Simulation summary

Compound  Space group  Functional  Result
YInSe2  R-3m  rev-vdW-DF2  unit cell volume (hexagonal axes) 338.3 Å³; number of atoms in the cell 12; volume per atom 28.19 Å³
Pb4MgSeTe4  I4/mmm  WC  unit cell volume (20 atoms) 634.9 Å³
CsAlH4  I4_1/amd  r2SCAN  unit cell volume 456.2 Å³; number of atoms in the cell 24; volume per atom 19.01 Å³
Mg2SnSiAs4  I-4  r2SCAN  cell volume 407.7 Å³; number of atoms in the cell 16
SrAg2O2  I4_1/amd  r2SCAN  unit-cell volume (Z = 4) 333.6 Å³; volume per atom 16.68 Å³
Al5As2Sb3  R-3m  optB86b-vdW  unit cell volume (hexagonal axes) 646.9 Å³; number of formula units Z 3
HgAlSbTe  Pmm2  r2SCAN  unit-cell volume 259.4 Å³; number of atoms in the cell 8
Ba2OTe  P4/nmm  r2SCAN  unit-cell volume (Z = 2) 258.8 Å³
Na3Ba3Sb2Bi  P-62m  LDA  cell volume V (Z = 1) 300.5 Å³; volume per atom 33.39 Å³
Cm3TaO7  C222_1  r2SCAN  volume of the unit cell (44 atoms) 635.8 Å³
w-BN  P63mc  PBE+D3  volume of the conventional unit cell (4 atoms) 23.64 Å³
Cs2NaSbSe4  I-42m  PBEsol  cell volume V (16 atoms) 546.2 Å³; volume per atom 34.14 Å³
BaSrPt2Ga2  P-3m1  MACE-MPA-0 (machine-learned potential)  conventional cell volume 157.4 Å³; number of formula units Z 1
MnCu14Sn  P4/mmm  SevenNet-l3i5 (machine-learned potential)  unit cell volume 202.7 Å³; number of atoms in the cell 16
Sc2MgO4  R3m  rigid-ion Morse (force field)  conventional cell volume (hexagonal axes) 263.1 Å³; number of formula units Z 3; volume per atom 12.53 Å³
Pb6Se3STe2  C2  r2SCAN  unit cell volume (24 atoms) 740.1 Å³
OsS2  Pnnm  PBEsol  cell volume 91.34 Å³; number of formula units Z 2
Sc2S3  R-3c  r2SCAN  conventional cell volume (hexagonal axes) 635.4 Å³; number of formula units Z 6; volume per atom 21.18 Å³
Y3Ni2Hg3  P-62m  MACE-MPA-0 (machine-learned potential)  conventional cell volume 175.2 Å³; number of atoms in the cell 8
CaAg2Ga  Pnma  MACE-MPA-0 (machine-learned potential)  unit cell volume 343.6 Å³; number of atoms in the cell 16; volume per atom 21.48 Å³
Eu3BN3  P4/mmm  r2SCAN  cell volume V (Z = 1) 111.4 Å³
Zn4SbP3I4  Cm  PET-OMAD-S+D3(BJ) (machine-learned potential)  unit-cell volume (Z = 2) 634.4 Å³; volume per atom 26.44 Å³
MoGa2Al  I4/mmm  r2SCAN+SOC  unit cell volume (8 atoms) 118.2 Å³
BaMgSi  P4/nmm  PET-OMAD-S (machine-learned potential)  volume of the conventional unit cell 164.0 Å³; number of formula units Z 2